Calculated properties

crystal & symmetry & functional & remark & result \\
\hline
YScAu$_{2}$O$_{6}$ & #10 & r²SCAN & - & unit-cell volume 137.0 Å³; number of atoms in the cell 10 \\
SrRh$_{2}$P$_{2}$ & #139 & GGA-PBE & - & conventional cell volume (Z = 2) 186.5 Å³ \\
Mg4SnSe2STe2 & Pm & SevenNet-0 (machine-learned potential) & - & unit cell volume (Z = 2) 478.4 Å³ \\
TbCuSb2 & P4/nmm & r²SCAN & - & unit-cell volume 182.9 Å³; number of atoms in the cell 8; volume per atom 22.86 Å³ \\
Ru$_{2}$Co$_{5}$Ni$_{3}$ & #156 & PET-OMat-S (machine-learned potential) & - & unit cell volume (Z = 1) 115.8 Å³; volume per atom 11.58 Å³ \\
Na$_{3}$BrI$_{2}$ & #44 & GGA-PBEsol & - & volume of the unit cell 488.9 Å³; number of formula units Z 2 \\
La3Y2AlO9 & P3m1 & HSE06 & - & conventional cell volume 212.3 Å³; number of atoms in the cell 15 \\
Ba$_{3}$GeO & #221 & r²SCAN & - & volume of the conventional unit cell 154.8 Å³; number of formula units Z 1 \\
TaCoB & #62 & GGA-PBE & - & conventional cell volume 131.3 Å³; number of atoms in the cell 12 \\
Lu$_{3}$TaO$_{7}$ & #65 & SevenNet-l3i5 (machine-learned potential) & - & volume of the unit cell 286.3 Å³; number of formula units Z 2 \\
NiRuCu$_{6}$ & #123 & r²SCAN & - & unit cell volume 93.57 Å³; number of formula units Z 1 \\
face-centered cubic Cd & - & r²SCAN & - & volume of the unit cell (4 atoms) 87.23 Å³; volume per atom 21.81 Å³ \\
SnSi$_{2}$Ge$_{3}$ & #8 & GGA-PBE & - & cell volume 585.4 Å³; number of formula units Z 4 \\
WMoS$_{2}$Se$_{2}$ & #187 & GFN1-xTB (tight binding) & doubtful: it relaxed to a cell whose proportions differ from the given one's by over 8% & cell volume 109.0 Å³; number of formula units Z 1; volume per atom 18.17 Å³ \\
Pt$_{3}$In & #139 & GGA-PBEsol & - & volume of the unit cell (8 atoms) 128.3 Å³ \\
CuGaBr4 & P-42c & r²SCAN & - & conventional cell volume 354.7 Å³; number of atoms in the cell 12 \\
PtCuSn$_{2}$ & #164 & WC & - & unit cell volume 78.26 Å³; number of formula units Z 1 \\
AuCNS & #160 & GGA-PBEsol & - & conventional cell volume (hexagonal axes) 247.0 Å³; number of atoms in the cell 12 \\
V$_{3}$P & #223 & AM05 & - & conventional cell volume (Z = 2) 95.12 Å³ \\
AlTeI & P21/c & r²SCAN & - & conventional cell volume (12 atoms) 455.3 Å³ \\
Ti$_{3}$Mo$_{2}$Ni & #123 & r²SCAN & - & volume of the conventional unit cell (6 atoms) 89.76 Å³ \\
B2NAs & P-4m2 & GFN1-xTB (tight binding) & - & unit cell volume 38.25 Å³; number of formula units Z 1 \\
Li$_{5}$Cu$_{2}$Si$_{2}$ & #164 & r²SCAN & - & volume of the conventional unit cell (Z = 1) 116.4 Å³; volume per atom 12.93 Å³ \\
Sr$_{6}$Au$_{2}$N$_{3}$Cl & #164 & r²SCAN & - & unit cell volume (Z = 1) 286.0 Å³ \\
CsCl-type TmCd & Pm-3m & r2SCAN0 & - & cell volume V (2 atoms) 49.34 Å³ \\
CdTc2O8 & P-3m1 & rev-vdW-DF2 & - & unit-cell volume 188.3 Å³; number of atoms in the cell 11 \\
Zr$_{5}$NbPt$_{2}$ & #115 & r2SCAN-L & - & unit cell volume 158.2 Å³; number of atoms in the cell 8 \\
CuMg$_{7}$Hg$_{8}$O$_{16}$ & #12 & r2SCANh & - & unit cell volume 846.7 Å³; number of formula units Z 2; volume per atom 13.23 Å³ \\
HgCd$_{3}$Se$_{2}$Te$_{2}$ & #35 & r²SCAN & - & conventional cell volume 513.9 Å³; number of formula units Z 2 \\
Pb$_{2}$O$_{3}$ & #14 & GGA-PBEsol & - & unit cell volume 308.6 Å³; number of atoms in the cell 20; volume per atom 15.43 Å³ \\
LaNi3 & R-3m & PET-OMat-S (machine-learned potential) & - & unit cell volume (hexagonal axes, 36 atoms) 548.9 Å³ \\
TiNi$_{2}$Zn & #123 & PET-OMat-S (machine-learned potential) & - & unit-cell volume (Z = 1) 51.23 Å³ \\